DFT results

SrZrSe3 (Pnma)
functional: r2SCAN
unit cell volume: 524.8 Å³
number of atoms in the cell: 20